According to DFT-HSE06, Na2LiAsSe4 [I-4] has a mean electron mass of 0.66 m_e.
According to DFT-r2SCAN, Sn6V6Er [P6/mmm] has a reflectance (450 nm) of 42 %, a reflectance (550 nm) of 45 %, a reflectance (633 nm) of 47 % and a reflectance (650 nm) of 48 %.